orthorhombic gadolinium vanadium oxide (Gd2VO5) (space group Pnma) | r2SCAN+U | largest atomic moment: 6.87 μB | magnetisation: 0.00 T | lead of parallel spins over the best other order: -2 meV per magnetic atom
tetragonal scandium iron germanide (Sc4Fe4Ge7) (space group I4/mmm) | r²SCAN | largest atomic moment: 2.34 μB | magnetisation: 0.00 T | size of the spin polarisation at Fermi level: 0.00 % | lead of parallel spins over the best other order: -41 meV per magnetic atom
MnAl3N4 (space group Pm) | r²SCAN | largest atomic moment: 3.25 μB | magnetisation: 0.54 T | size of the spin polarisation at Fermi level: 100 % | lead of parallel spins over the best other order: 22 meV per magnetic atom
monoclinic magnesium manganese oxide (Mg2Mn3O8) (space group C2/m) | r²SCAN | largest atomic moment: 2.52 μB | magnetisation: 0.00 T | lead of parallel spins over the best other order: -11 meV per magnetic atom